First-principles data

With HSE06, we obtain for GaAl₆P₃As₄ (R3m) a theoretical smallest direct gap of 2.471 eV.
With r2SCAN+D3(BJ)-ATM, we obtain for MoTi₂C₂Si (P-6m2) a N(E) within ~0.4 eV of E_F of 0.398 states/eV per atom.
Calculations on Ba₉Ge₄O (001) (I4/m) (Ba₉Ge₄O termination above Ba₉Ge₄O, from the bulk band edges) with r²SCAN yield a surface ionization energy of 2.49 eV.
With PBEsol, we obtain for WAgLiO₄ (I-4) an atomic volume of 15.6 Å³/atom.
With r²SCAN, we obtain for GaZn₂CuLa (Imm2) a ρ × λ (worst axis) of 18.8 ×10⁻¹⁶ Ω m².
With HSE06, we obtain for Sn₆TeSe₅ (C2/m) a theoretical electronic band gap E_g with SOC included of 0.14 eV.
With r²SCAN, we obtain for samarium disilicate (P2₁/c) a m_e* along b of 1.1 m₀, an electron effective mass at 6° from the normal to the bc plane of 4.5 m₀ and a m_e* (6° from [001]) of 5.8 m₀.
With r2SCAN with spin–orbit coupling, we obtain for holes in melilite-type ZnBa₂Ge₂O₇ a S (900 K, doping 1e+18 cm⁻³) of 815 uV/K, a S (900 K, doping 1e+19 cm⁻³) of 617 uV/K, a S (900 K, doping 1e+20 cm⁻³) of 419 uV/K and a S (900 K, doping 1e+21 cm⁻³) of 229 uV/K.
Calculations on barium digermanate (Cmce) with r²SCAN yield a high-frequency edge of the phonon DOS of 890 cm⁻¹, an average phonon frequency ⟨ω⟩ of 377 cm⁻¹, a T_D derived from the average phonon frequency of 724 K, a largest phonon band gap of 28 cm⁻¹, a zero-point vibrational energy (ZPVE) of 70.2 meV atom⁻¹ and a specific heat capacity at constant volume c_V (T = 298 K) of 0.410 J g⁻¹ K⁻¹.
With r²SCAN, we obtain for Zr₄BiTe₃ (001) (Pmmn) a surface formation energy of 0.09 J m-2.
With r²SCAN, we obtain for NiFeTi₂ (Fm-3m) a reflectivity (450 nm) of 50 %, a reflectivity (550 nm) of 51 %, a reflectivity (633 nm) of 53 % and a reflectivity (650 nm) of 53 %.
With r2SCAN+rVV10, we obtain for Rb3TaCl7 (P4/mbm) a magnitude of the Ta spin magnetic moment with spin-orbit coupling of 0.51 Bohr magnetons and a net μ_spin (SOC) of 0.95 μB per formula unit.
With PBEsol, we obtain for SnNi₂Lu₆ (100) (Immm) (treated as non-magnetic) a surface formation energy of 1.29 J m-2.
With r²SCAN, we obtain for Ga₄CoSr (100) (Pmma) (Ga termination above SrCoGa) a work function Φ of 3.86 eV.
Calculations on SrIBr₂ (C2/m) with r2SCAN+rVV10 shifted to the HSE06 gap yield a refractive index along the b axis at 589 nm of 1.72, an index of refraction at 589 nm along a principal axis tilted 20° from a of 1.73 and a refractive index at 589 nm at 41° to the c axis of 2.32.
With r²SCAN, we obtain for ULa₂O₆ (Immm) an energy spacing of the two uppermost valence bands of 0.17 eV.
Calculations on Al₁₂CaSi₄O₂₇ (P-3) with r²SCAN yield a one-dimensional rms displacement of Ca atoms at 0 K of 0.056 Å, a one-dimensional rms displacement of Al atoms at 0 K of 0.041 Å, a one-dimensional rms displacement of Si atoms at 0 K of 0.038 Å and a one-dimensional rms displacement of O atoms at 0 K of 0.048 Å.
With r²SCAN, we obtain for Zn₂Ag₄Ba (I4/mmm) a V_zz(Ba) of -3.82 ×10²¹ V/m², a quadrupole asymmetry parameter for barium of 0.00, a Ba quadrupolar coupling magnitude of 21.8 MHz, a Ba NQR frequency ν_NQR (highest line) of 10.9 MHz, a V_zz(Ag) of 7.24 ×10²¹ V/m² and a quadrupole asymmetry parameter for silver of 0.84.
Calculations on lanthanum magnesium titanate (R-3) with r²SCAN yield an electron DOS mass m_de of 7.4 m₀, a N_c at 300 K of 5e+20 per cm³, an energy of the next conduction band above the lowest one of 0.09 eV, a hole eff. mass of 1.6 m₀, an effective hole mass for density of states calculations of 1.8 m₀ and a VB effective density of states at 300 K of 6e+19 per cm³.
Calculations on the H interstitial in lanthanum tantalate (Cmc2₁) (optimal growth conditions for forming the defect) with r2SCAN with HSE06 band edges (remark: The perfect crystal gains by a distortion that a defect or a carrier set off in another calculation, so it is probably unstable at 0 K, and these numbers are for the undistorted form) yield a defect formation enthalpy with the Fermi energy at midgap of 0.38 eV.
Calculations on ordered Sr₀.₇₅Ca₀.₂₅Se (P4/mmm) with r2SCAN+rVV10 yield a bulk modulus B of 48 GPa.
Calculations on wurtzite-stannite copper cadmium germanium sulfide with r²SCAN yield a density of 4.62 g/cc, a ΔE vs. competing phases of -3 meV atom⁻¹ and an energy of cohesion of 3.58 eV atom⁻¹. In experiments on Cu2CdGeS4 (Pmn21), the density is 4.6067 g/cm³ (orthorhombic, X-ray density).
Calculations on Mg2La3AlO8 (Amm2) with MACE-MPA-0 (machine-learned potential) yield an E_form of -2.95 eV atom⁻¹.
With r²SCAN, we obtain for ZnRh₃Y₄ (P4/mmm) an interband part of Im ε(ω) at a photon energy of 0.5 eV of 59, an interband part of Im ε(ω) at a photon energy of 0.75 eV of 40, an interband part of Im ε(ω) at a photon energy of 1 eV of 29, an interband part of Im ε(ω) at a photon energy of 1.25 eV of 17, an interband part of Im ε(ω) at a photon energy of 1.5 eV of 11 and an interband part of Im ε(ω) at a photon energy of 2 eV of 8.2.
Calculations on Br substituting for S (site 3 of 4) in In5S7 (C2/m) (1 in 21) with PBEsol yield a ΔE_sub of -0.08 eV.
Calculations on TiMn₃S₆ (R3) with r²SCAN (remark: metallic, and in good metals electrons carry most of the heat) yield a Pugh's ratio B/G of 2.57, a v_l of 5.91 km s⁻¹, a transverse wave speed c_T of 2.99 km s⁻¹, an average sound velocity of 3.36 km s⁻¹, a Debye temperature θ_D of 379 K and a minimal lattice thermal conductivity (k_min) of 0.95 W m-1 K-1.
With HSE06, we obtain for Wᵢ migration in zinc-blende ZnSe (F-43m) (q=+3, unpaired electrons: 3) a 3D migration barrier of 1.57 eV.
With MACE-MPA-0 (machine-learned potential), we obtain for ordered Ti₂IrSi₁.₅Ge₀.₅ (Amm2) an atomic volume of 14.7 Å³/atom.
With r2SCAN+rVV10 shifted to the HSE06 gap, we obtain for MgCaGeCl₆ (P4₂nm) an E_onset (direct absorption, α = 1/μm) of 4.78 eV, a theoretical absorption onset relative to the band gap of 0.03 eV, an E_onset (direct absorption, α = 10/μm) of 4.78 eV, an α at 589 nm (direct transitions only) of 0.00 per μm and an ideal PCE at 0.5 μm absorber thickness (direct transitions only) of 0.0 %.
Calculations on GaPd₁₂La₄ (Im-3m) with r²SCAN yield an interband part of Im ε(ω) at a photon energy of 3 eV of 16 and an interband part of Im ε(ω) at a photon energy of 5 eV of 9.5.
Calculations on the CdTe0.625Se0.375/Ga0.5In0.5Sb heterojunction (substrate: CdTe0.625Se0.375(110)) with HSE06 with spin–orbit coupling (remark: this method failed a lab check: barrier for electrons) yield a ΔE_c (Ga0.5In0.5Sb relative to CdTe0.625Se0.375) of -0.094 eV.
Calculations on a PdS₂/HfSe₂ van der Waals heterostructure with HSE06 with r2SCAN's spin-orbit shift yield a theoretical bandgap of HfSe₂ of 1.13 eV and a theoretical bandgap of PdS₂ of 2.21 eV.